Compound	Symmetry	System	Theory	Remark	Result	experiment
tetragonal In$_4$Rh$_5$V	P4/mmm, no. 123	-	r²SCAN+SOC	-	magneto-crystalline anisotropy energy density K$_{MCA}$ 0.16 MJ/m³; magnetocrystalline anisotropy (MCA) 0.16 meV per magnetic atom	-
orthorhombic IrRu$_3$Zr$_4$	Pmmm, no. 47	-	r²SCAN	-	spectral reflectance R(λ) at 450 nm 47 %; spectral reflectance R(λ) at 550 nm 47 %; spectral reflectance R(λ) at 633 nm 52 %; spectral reflectance R(λ) at 650 nm 53 %	-
orthorhombic Al$_4$RuCa	Pmma, no. 51	-	r²SCAN	-	maximum ρλ over the transport axes 42.2 ×10⁻¹⁶ Ω m²	-
orthorhombic Ga$_5$Cu$_2$Ba	Immm, no. 71	-	r²SCAN	-	modulus of rigidity (G) 40.0 GPa; elastic modulus 100 GPa; Poisson's ratio 0.25; density 6.80 g cm⁻³; modulus of hydrostatic compression 66.1 GPa; universal anisotropy factor A$_U$ 0.38	-
cubic SnRhNiHf	F-43m, no. 216	-	r²SCAN	-	compression modulus 180 GPa	-
tetragonal Ir$_3$Co	I4/mmm, no. 139	(110) facet	r²SCAN	-	specific surface energy 2.84 J/m²	-
monoclinic GaFeLa$_2$O$_6$	P2$_1$/c, no. 14	at 600 K	r²SCAN+U	-	median heat-carrier MFP 21 nm; median velocity of the phonons responsible for heat conduction 3.1 km s⁻¹; median τ of heat-carrying phonons 5.7 ps	-
rhombohedral IrRh$_2$Ni$_2$	R-3m, no. 166	-	r²SCAN	-	largest on-site spin moment (sphere-integrated) 0.92 μB	-
rhombohedral PtAg$_2$F$_6$	R-3, no. 148	zinc at the silver position (Zn$_{Ag}$), 1 in 8	r²SCAN	-	ΔE$_{sub}$ -1.06 eV	-
brannerite-type zinc metavanadate	-	antisite zinc on the vanadium sublattice (Zn$_{V}$)	r²SCAN with HSE06 band edges	further charges may be stable	trap level E$_t$ − E$_v$ (-3/0) 2.09 eV; trap depth E$_c$ − E$_t$ (-3/0) 1.73 eV	-
triclinic Ca$_2$Sb$_2$O$_8$	P-1, no. 2	-	r²SCAN shifted to the HSE06 gap	-	principal refractive index at 589 nm (36° from b) 1.73; RI at 589 nm (vibration direction 47° from a) 1.79; principal refractive index at 589 nm (axis inclined 33° to c) 1.85	-
La2Ni2In	P4/mbm	-	r²SCAN	-	DOS at the Fermi level 0.68 per eV per atom	-
zinc-blende boron nitride	-	complex formed by beryllium at the boron position and a missing boron atom (Be$_{B}$–v$_{B}$)	HSE	Be_B–v_B(-4) may not be converged; Be_B–v_B can rearrange into a lower defect; v_B(-3) may not be converged	pair binding energy (positive = bound) for E$_F$ at the CBM -2.32 eV	-
monoclinic Ca$_2$LiSiN$_3$	P2$_1$/c, no. 14	at 600 K	r²SCAN	-	phonon frequency below which 50% of the heat is carried for a grain size of 100 nm 75 1/cm; phonon frequency below which 90% of the heat is carried for a grain size of 100 nm 353 1/cm	-
cubic U$_3$PaCs$_4$O$_{12}$	Im-3m, no. 229	-	r²SCAN+U shifted to the HSE06 gap	-	photon energy at which the direct absorption coefficient reaches 10 μm⁻¹ 4.80 eV; absorption coefficient at 589 nm from direct transitions 0.00 per μm; ideal solar cell efficiency η (thickness L = 0.5 μm, direct absorption) 0.0 %	-
AlInAs$_2$(112) [zincblende (110)]/NiFe$_2$O$_4$(100) [spinel (110)] stack	-	-	r²SCAN+rVV10	-	interfacial work of separation 1.66 J/m²; shortest nearest-neighbor distance across the interface 1.77 angstrom; interface dipole potential -0.36 eV	-
Ag3As11	Cm	+2% biaxial strain in the (001) plane	r²SCAN	-	V/N 25.6 Å^3/atom	-
orthorhombic Ti$_5$ON$_4$	Immm, no. 71	-	r²SCAN	-	absorption cross section per unit volume of a small sphere in water from 400 to 700 nm 53 μm²/μm³; absorption cross section per unit volume of a small sphere in water from 700 to 1350 nm 1.8 μm²/μm³	-
BaEu(OH)2Cl2	P3m1	-	r²SCAN	-	number of 5p electrons per barium atom in filled states 5.9; barycentre of the filled part of the Ba 5p band referenced to the valence band edge E$_v$ -14.61 eV; number of 5d electrons per europium atom in filled states 0.8; barycentre of the filled part of the Eu 5d band referenced to the valence band edge E$_v$ -5.92 eV; number of 4f electrons per europium atom in filled states 7.0; barycentre of the filled part of the Eu 4f band referenced to the valence band edge E$_v$ -0.15 eV	-
orthorhombic aluminium tungstate	Pbcn, no. 60	-	r²SCAN	-	formation energy relative to the convex hull 12 meV atom⁻¹; cohesive energy (E$_{coh}$) 6.43 eV per atom; density 5.06 g cm⁻³; SOC-corrected formation energy -2.585 eV per atom	density 5080 kg/m³
tetragonal In$_2$Ba$_3$O$_6$	I4/mmm, no. 139	+1% biaxial strain in the (110) plane	BEEF-vdW	-	strain energy 1.745 meV atom⁻¹; mean biaxial stress (tension positive) 1.698 GPa	-
hexagonal Ir$_3$Rh$_3$W$_2$	P-6m2, no. 187	-	r²SCAN	-	DOS at the Fermi level 0.67 per eV per atom	-
marcasite-type osmium ditelluride	-	missing tellurium atom (v$_{Te}$)	r²SCAN with HSE06 band edges	further charges may be stable	trap level E$_t$ − E$_v$ (-1/0) 0.03 eV; trap depth E$_c$ − E$_t$ (-1/0) 1.10 eV; trap level E$_t$ − E$_v$ (-2/-1) 0.96 eV; trap depth E$_c$ − E$_t$ (-2/-1) 0.17 eV	-
C16H17NO6	P-1	-	r²SCAN+SOC	-	spin-splitting energy ΔE (VB) 0.00 meV; α (VB spin splitting) 0.00 eV Å; conduction-band spin splitting 0.00 meV; spin-splitting coefficient α$_{CB}$ 0.00 eV Å	-